crystal, space group, system, theory, remark, result
ZrTa4Mo, Amm2, +3% biaxial strain in the (010) plane, CHGNet 0.3.0 (machine-learned potential), -, volume 18.9 Å³ per atom
rhombohedral La2Co17, "R-3m, No. 166", -, DFT-PBEsol, -, bulk modulus 167 GPa
tetragonal Rb3O4F, "I4/mmm, No. 139", -, DFT-HSE06, without LO-TO splitting, highest zone-center phonon 1277 cm⁻¹
monoclinic NbNi2TeSe2, "P2_1/m, No. 11", -, r2SCAN+rVV10, -, resistivity times mean free path along worst axis 305 ×10⁻¹⁶ Ω m²
orthorhombic CaPt3O6, "Cmmm, No. 65", -, DFT-r2SCAN, -, "share of the positive part of the expansion at 300 K that modes with a negative Grüneisen parameter cancel, by r2SCAN 1 %; lowest thermal expansion in any direction at 300 K by r2SCAN 4.9 10⁻⁶/K; highest thermal expansion in any direction at 300 K by r2SCAN 5.6 10⁻⁶/K"
hexagonal AgAuIn2O4, "P-6m2, No. 187", Au monovacancy, DFT-HSE06, -, transition level above valence band (0/-1) 0.21 eV; transition level below conduction band (0/-1) 0.52 eV
tetragonal RhZn2In, "I4/mmm, No. 139", -, DFT-r2SCAN, -, colour CIELAB (L*) 75; colour CIELAB (a*) -1; colour CIELAB (b*) -2; colour CIELAB (C*) 2
Zr4Fe2In5, P2/m, -, DFT-r2SCAN, -, elastic constant (C44) 64.4 GPa; elastic constant (C55) 48.1 GPa; elastic constant (C66) 69.2 GPa; elastic constant (C15) -13.4 GPa; elastic constant (C25) 0.3 GPa; elastic constant (C35) 10.5 GPa
Rb2Sc2UTe6, C2/m, -, r2SCAN+rVV10 shifted to the HSE06 gap, -, refractive index at long wavelengths 2.56; electronic permittivity 6.53; refractive index at 589 nm 3.04; birefringence at long wavelengths 0.329; onset of direct absorption at 1 per μm 1.71 eV
tetragonal Ca2NiIr3Ga4, "P-4m2, No. 115", -, DFT-r2SCAN, -, field gradient Vzz (Ca) 1.26 ×10²¹ V/m²; field gradient's asymmetry (Ca) 0.54; quadrupole coupling size (Ca) 1.24 MHz; highest NQR line (Ca) 0.258 MHz; field gradient Vzz (Ni) 1.10 ×10²¹ V/m²; field gradient's asymmetry (Ni) 0.00
cubic trivanadium silicide, -, +1.6% [111] uniaxial strain, MACE-MPA-0 (machine-learned potential), -, "energy relative to the unstrained cell 1.890 meV/atom; uniaxial stress, positive in tension 2.959 GPa"
M-yttrium tantalate, "C2/c, No. 15", +3% [100] uniaxial strain, DFT-HSE06, -, lowest optical phonon at the zone centre (negative if imaginary) 99.38 cm⁻¹